Compound	Symmetry	Case	Functional	Remark	Result	experimental value
Mg<sub>5</sub>Pt<sub>3</sub>	I4/mcm	-	rMS-RPBEl	-	density of states within about 0.4 eV of the Fermi level 0.359 states/eV per atom	-
CdSeO<sub>4</sub>	Pmn2<sub>1</sub>	p-type conduction	HSE06 + SOC	-	highest power factor over relaxation time (300 K) 34 ×10¹⁰ W/(m K² s); highest power factor over relaxation time (600 K) 46 ×10¹⁰ W/(m K² s); highest power factor over relaxation time (900 K) 48 ×10¹⁰ W/(m K² s)	-
AgCuAl2Te4	I-42m	-	r2SCAN and r2SCAN+rVV10	signs depend on the cell's orientation	electrons' part of the Pockels coefficient (r63) 2.45 pm/V; electrons' part of the Pockels coefficient (r41) 2.33 pm/V	-
KMnBi	P4/nmm	-	r2SCAN+rVV10 shifted to the HSE06 gap	-	refractive index at 589 nm (across c) 3.89; refractive index at 589 nm (along c) 3.56	-
Cr<sub>3</sub>WB<sub>4</sub>	Pc	-	PBEsol	-	formation energy -0.5 eV/atom	-
La<sub>3</sub>CoGe<sub>3</sub>	C2/m	-	r²SCAN	-	electrons per atom (filled shells, Ge 4s) 1.4; band centre from the Fermi level (filled shells, Ge 4s) -8.30 eV; electrons per atom (filled shells, Ge 4p) 2.9; band centre from the Fermi level (filled shells, Ge 4p) -2.28 eV	-
ZrCu5	F-43m	-	r²SCAN	-	interband ε2 (3 eV) 11; interband ε2 (5 eV) 9.3	-
TaMo<sub>3</sub>Se<sub>2</sub>S<sub>6</sub>	Pmm2	-	r2SCAN+rVV10	-	nearest neighbours (Mo–S) 2.40 Å; nearest neighbours (Ta–S) 2.44 Å; nearest neighbours (Mo–Se) 2.52 Å	-
Sc<sub>12</sub>NiIn<sub>3</sub>	P4/mmm	-	r²SCAN	-	magnetic moment 0.3 μB/atom	-
C<sub>28</sub>H<sub>28</sub>N<sub>2</sub>NiO<sub>2</sub>S<sub>4</sub>	P-1	-	r2SCAN+rVV10 shifted to the HSE06 gap	-	refractive index at long wavelengths 1.83; electronic permittivity 3.33; refractive index at 589 nm 1.88; birefringence at long wavelengths 0.233; birefringence at 589 nm 0.263; Abbe number 21	-
LaMgNiAl	Cmc2<sub>1</sub>	-	r²SCAN	-	reflectance (450 nm) 57 %; reflectance (550 nm) 57 %; reflectance (633 nm) 56 %; reflectance (650 nm) 56 %	-
W<sub>2</sub>Mo<sub>2</sub>SSe<sub>7</sub>	P3m1	-	HSE06	-	calculated band gap 0.9 eV	-
Ir<sub>2</sub>ZnAl	P4/mmm	neutral Al-on-Zn antisite (AlZn), 32-atom host supercell, chemical potentials taken from the elemental phases	HSE06	doubtful: it includes the strain energy of another functional's geometry	formation energy -2.0 eV	-
TaO2At	Cmcm	-	r2SCAN+rVV10	-	hole density of states mass 1.2 m_e; effective density of valence states at 300 K 3.1e+19 per cm³; distance to the next valence band 0.05 eV	-
Sn2SeTe	Pmn21	-	r²SCAN	-	electron effective mass 0.22 m_e	-
Zr4TiMg5	P4/mmm	-	HSE06	-	density of states within about 0.2 eV of the Fermi level 0.386 states/eV per atom	-
Mo<sub>5</sub>W<sub>4</sub>Al	P4/mmm	-	PBEsol+DMFT	-	largest lasting moment of a d shell in the paramagnet 0.178 μB; largest instantaneous moment of a d shell 1.748 μB; mass enhancement of the quasiparticles 1.100	-
YNbAl	P4/nmm	-	r²SCAN	elastically unstable	density 5.08 g/cm³	-
Nb<sub>2</sub>VSe<sub>4</sub>	C2/m	-	r2SCAN+rVV10	-	volume 20 Å³/atom	-
La<sub>2</sub>NiPt<sub>3</sub>As<sub>4</sub>	P-4m2	-	r²SCAN	-	mean Bader charge (La) 1.66 e; mean Bader charge (Ni) -0.05 e; mean Bader charge (Pt) -0.83 e; mean Bader charge (As) -0.20 e	-
KScMo<sub>12</sub>S<sub>26</sub>	P-6	-	r²SCAN	-	formation energy -1.0 eV/atom	-
K<sub>3</sub>Mn<sub>2</sub>Br<sub>3</sub>Cl<sub>4</sub>	Immm	-	r2SCAN+U+rVV10	-	hole mass (along b) 2.9 m_e; hole mass (along c) 5.8 m_e; hole mass (along a) 22 m_e	-
Nd5Bi4Te	I4/m	-	r2SCAN+rVV10	-	shear modulus 35 GPa; Young's modulus 87 GPa	-
NaBaBi	P-62m	-	r2SCAN+rVV10	-	field gradient Vzz (Na) -0.31 ×10²¹ V/m²; field gradient's asymmetry (Na) 0.34; quadrupole coupling size (Na) 0.784 MHz; highest NQR line (Na) 0.400 MHz; field gradient Vzz (Ba) 8.76 ×10²¹ V/m²; field gradient's asymmetry (Ba) 0.03	-
Si<sub>2</sub>(CN<sub>2</sub>)N<sub>2</sub>	Aea2	As replacing Si (AsSi)	HSE06	-	transition level above valence band (+1/-1) 2.60 eV; transition level below conduction band (+1/-1) 3.19 eV	-
Hf<sub>2</sub>Ti<sub>2</sub>In<sub>2</sub>AlGa	Pmm2	1/1 SL	r2SCAN+SOC	-	calculated band gap 0.0 eV	-
LaMg<sub>9</sub>Rh<sub>3</sub>	C2/m	-	r²SCAN	-	interband ε2 (3 eV) 8.9; interband ε2 (5 eV) 4.4	-
TmMg7Pd8Sn8	F-43m	-	r²SCAN	-	formation energy -0.6 eV/atom	-
(100) Mn<sub>2</sub>FeB<sub>2</sub> surface	P4/mbm	outermost layer B, subsurface Mn	r²SCAN	-	work function 4.7 eV	-
hcp Au	-	-	r²SCAN	-	bulk modulus 153 GPa	Au (Fm-3m): bulk modulus 173.2 GPa (298 K, isothermal)
C<sub>14</sub>H<sub>22</sub>O<sub>8</sub>P<sub>2</sub>S<sub>2</sub>	P-1	-	r²SCAN	-	r2SCAN gap without the coupling 3.21 eV	-
Pm-3m Ca3BiN(110) on F-43m AlAs(110)	-	-	r2SCAN+rVV10 with HSE06 band edges	-	valence offset (film less substrate) 1.91 eV; conduction offset (film less substrate) 0.637 eV	-